Calculated properties

1. monoclinic Rb₂RhF₈ (C2/m): r2SCAN shifted to the HSE06 gap refractive index in the long-wavelength limit 1.57, high-frequency dielectric constant ε∞ 2.45, RI at 589 nm 1.62, birefringence in the long-wavelength limit 0.120, optical birefringence at 589 nm 0.140, direct absorption edge (α = 1 μm⁻¹) 2.35 eV
2. CsPoF6 (R-3m): r2SCAN shifted to the HSE06 gap refractive index in the long-wavelength limit 1.55, high-frequency dielectric constant ε∞ 2.41, RI at 589 nm 1.58, birefringence in the long-wavelength limit 0.012
3. tetragonal BaLaSe₂F (P4/nmm): r2SCAN+rVV10 shifted to the HSE06 gap refractive index in the long-wavelength limit 2.30, high-frequency dielectric constant ε∞ 5.29, RI at 589 nm 2.44, birefringence in the long-wavelength limit 0.111, optical birefringence at 589 nm 0.155, direct absorption edge (α = 1 μm⁻¹) 2.71 eV
4. C9H23N3Si (P-1): r2SCAN+rVV10 shifted to the HSE06 gap refractive index in the long-wavelength limit 1.60, high-frequency dielectric constant ε∞ 2.57, RI at 589 nm 1.62, birefringence in the long-wavelength limit 0.014, optical birefringence at 589 nm 0.018, V-number 53
5. orthorhombic BrCl (bromine chloride) (Cmcm): r2SCAN+rVV10 shifted to the HSE06 gap refractive index in the long-wavelength limit 2.29, high-frequency dielectric constant ε∞ 5.24, RI at 589 nm 2.46, birefringence in the long-wavelength limit 1.207, optical birefringence at 589 nm 1.465, V-number 9.5
6. monoclinic MgTa₂Ir₃Sb₃ (Cc): r2SCAN shifted to the HSE06 gap refractive index in the long-wavelength limit 3.79, high-frequency dielectric constant ε∞ 14.4, RI at 589 nm 4.64, birefringence in the long-wavelength limit 0.029, optical birefringence at 589 nm 0.107, direct absorption edge (α = 1 μm⁻¹) 1.86 eV
7. tetragonal SrCd₄O₅ (I4/m): r2SCAN shifted to the HSE06 gap refractive index in the long-wavelength limit 2.16, high-frequency dielectric constant ε∞ 4.69, RI at 589 nm 2.28, birefringence in the long-wavelength limit 0.014, optical birefringence at 589 nm 0.004, direct absorption edge (α = 1 μm⁻¹) 2.69 eV
8. KBa2AcS4 (P2/m): r2SCAN+rVV10 shifted to the HSE06 gap refractive index in the long-wavelength limit 2.12, high-frequency dielectric constant ε∞ 4.49, RI at 589 nm 2.22, birefringence in the long-wavelength limit 0.055, optical birefringence at 589 nm 0.071, direct absorption edge (α = 1 μm⁻¹) 3.18 eV
9. CuNiSbS3 (P212121): r2SCAN shifted to the HSE06 gap refractive index in the long-wavelength limit 3.69, high-frequency dielectric constant ε∞ 13.6, RI at 589 nm 4.60, birefringence in the long-wavelength limit 0.388, optical birefringence at 589 nm 1.040, direct absorption edge (α = 1 μm⁻¹) 1.63 eV
10. monoclinic Na₂PbO₃ (sodium metaplumbate) (C2/m): r2SCAN shifted to the HSE06 gap refractive index in the long-wavelength limit 1.99, high-frequency dielectric constant ε∞ 3.95, RI at 589 nm 2.09, birefringence in the long-wavelength limit 0.065, optical birefringence at 589 nm 0.073, direct absorption edge (α = 1 μm⁻¹) 2.87 eV
11. triclinic C₂₂H₂₂MnN₈O₆S₂ (P-1): r2SCAN+rVV10 shifted to the HSE06 gap refractive index in the long-wavelength limit 1.69, high-frequency dielectric constant ε∞ 2.85, RI at 589 nm 1.72, birefringence in the long-wavelength limit 0.114, optical birefringence at 589 nm 0.130, V-number 30
12. tetragonal Mg₃₀ZnNbO₃₂ (P4/mmm): r2SCAN shifted to the HSE06 gap refractive index in the long-wavelength limit 1.74, high-frequency dielectric constant ε∞ 3.03, RI at 589 nm 1.76, birefringence in the long-wavelength limit 0.003, optical birefringence at 589 nm 0.004, direct absorption edge (α = 1 μm⁻¹) 5.27 eV